Computed values

1. Zn$_{5}$Zr$_{4}$Hf (space group P4/mmm, #123): r2SCAN meta-GGA (remark: metallic, and in good metals electrons carry most of the heat) bulk over shear modulus 2.20, longitudinal sound speed 4.86 km/s, transverse sound speed 2.59 km/s, mean sound speed 2.89 km/s, Debye temperature 327 K, minimum lattice thermal conductivity 0.81 W/(m K)
2. K2Na4Be2O5 (space group P42/mnm), interstitial Na: r²SCAN with HSE06 band edges transition level above valence band (+1/0) 4.00 eV, transition level below conduction band (+1/0) 0.14 eV
3. Y$_{4}$CTe$_{3}$ (space group Cmmm, #65): r²SCAN+rVV10 bulk modulus 74 GPa
4. VAlO$_{4}$ (space group C2/m, #12), point defect Si$_{Al}$, growth conditions giving the lowest defect formation energy: r²SCAN with HSE06 band edges (remark: further charges may be stable) formation energy with Fermi level at valence band top (charge +1) -1.99 eV, formation energy with Fermi level at valence band top (charge 0) 1.02 eV
5. CaNi2Sb2 (space group I4/mmm): r2SCAN meta-GGA quadrupole coupling size (Ni) 3.85 MHz, highest NQR line (Ni) 1.93 MHz, field gradient Vzz (Sb) 20.4 ×10²¹ V/m², field gradient's asymmetry (Sb) 0.00, quadrupole coupling size (Sb) 267 MHz, highest NQR line (Sb) 80.2 MHz
6. ZnAlCr4S8 (space group F-43m): HSE06 hybrid DFT theoretical band gap 0.0 eV
7. Pt4Fe4Ga (space group I4/mmm): HSE06 hybrid DFT formation energy -0.5 eV/atom
8. NiSrBaSbO$_{6}$ (space group F$\bar{4}$3m, #216), (001) biaxial strain, ε = +2%: r2SCAN meta-GGA density of states within about 0.2 eV of the Fermi level 0.172 states/eV per atom, energy relative to the unstrained cell 8.034 meV/atom, mean in-plane stress, positive in tension 5.314 GPa
9. Sc$_{2}$Te$_{3}$ (space group P2$_{1}$/m, #11): r²SCAN+SOC (remark: The undoped crystal's own electrons and holes change the coefficient by 10 μV/K or more up to 10¹⁸ per cm³ at 300 K, up to 10¹⁹ at 600 K and up to 10²⁰ at 900 K, and the second set's often at heavier doping and lower temperature too. Those values hang on the gap, and on giving electrons and holes the same relaxation time. r2SCAN usually makes a gap too narrow. HSE06 gives these bands a gap of 0.56 eV) undoped Seebeck coefficient (300 K) 117 μV/K, undoped Seebeck coefficient (600 K) 60 μV/K, undoped Seebeck coefficient (900 K) 49 μV/K
10. Ni$_{5}$Co$_{4}$ (space group I4/mmm, #139): r2SCAN meta-GGA magnetisation 1.33 T, spin polarisation at Fermi level -73 %
11. Ta$_{5}$Ba$_{2}$O$_{9}$ (space group P4/mmm, #123): r2SCAN meta-GGA interband ε2 (3 eV) 5.0, interband ε2 (5 eV) 2.8
12. CuAgF$_{3}$ (space group P4/mbm, #127): r2SCAN meta-GGA volume 12 Å³/atom
13. CoMn$_{3}$Ta$_{2}$ (space group R$\bar{3}$m, #166): r2SCAN meta-GGA sizes of spin moments (with spin-orbit coupling, Ta) 0.48 μB, sizes of spin moments (with spin-orbit coupling, Mn) 2.50 μB, sizes of spin moments (with spin-orbit coupling, Co) 1.42 μB, net spin moment (with spin-orbit coupling) 7.55 μB per formula unit
14. double perovskite DyBa$_{2}$SbO$_{6}$, point defect V$_{Dy}$, growth conditions giving the lowest defect formation energy: r²SCAN with HSE06 band edges (remark: further charges may be stable) formation energy with Fermi level in mid gap -0.42 eV
15. AuMgCsS$_{2}$ (space group Cmme, #67): r²SCAN+rVV10 formation energy -1.2 eV/atom
16. SiTe (space group C2, #5): r²SCAN+rVV10 elastic constant (C46) 2.6 GPa
17. CuRhV$_{6}$ (space group Pm$\bar{3}$, #200): r2SCAN meta-GGA interband ε2 (3 eV) 16, interband ε2 (5 eV) 9.0
18. CuSc$_{2}$P$_{4}$O$_{14}$ (space group P2$_{1}$/c, #14): r²SCAN+U formation energy -2.8 eV/atom
19. AgB$_{4}$O$_{6}$F (space group C2, #5), electrons in the conduction band: HSE06+SOC Seebeck coefficient at 900 K (doping 1e+18 per cm³) -588 μV/K, Seebeck coefficient at 900 K (doping 1e+19 per cm³) -391 μV/K, Seebeck coefficient at 900 K (doping 1e+20 per cm³) -202 μV/K, Seebeck coefficient at 900 K (doping 1e+21 per cm³) -59 μV/K
20. Sc$_{2}$ZnTe$_{4}$ (space group Fd$\bar{3}$m, #227): r²SCAN+rVV10 states at Fermi level with spin-orbit coupling 0.05 per eV per atom
21. Al$_{6}$ThY (space group P$\bar{6}$m2, #187): r2SCAN meta-GGA electrons per atom (filled shells, Y 4d) 2.3, band centre from the Fermi level (filled shells, Y 4d) -2.13 eV, electrons per atom (filled shells, Th 6d) 3.3, band centre from the Fermi level (filled shells, Th 6d) -2.49 eV, electrons per atom (filled shells, Th 5f) 0.4, band centre from the Fermi level (filled shells, Th 5f) -1.40 eV
22. Cr$_{4}$Sc$_{2}$Ge$_{5}$ (space group Ibam, #72): r2SCAN meta-GGA theoretical band gap 0.0 eV
23. RbNdMo2O8 (space group Pbcn), Mg on Nd's site: r²SCAN with HSE06 band edges zero phonon line (electron capture at charge 0) 3.56 eV, relaxation energy (electron capture at charge 0) 1.69 eV, mean phonon energy (electron capture at charge 0) 58 meV, classical barrier to nonradiative capture (electron capture at charge 0) 0.52 eV, emission peak if radiative (electron capture at charge 0) 1.87 eV, emission width at 300 K (electron capture at charge 0) 0.82 eV
24. AsSeS (space group P2$_{1}$, #4): r2SCAN meta-GGA refractive indices for light polarised (along b) 2.491, refractive indices for light polarised (at θ = 44° from z and φ = 0° from x) 2.586, refractive indices for light polarised (at θ = 46° from z and φ = 180° from x) 2.691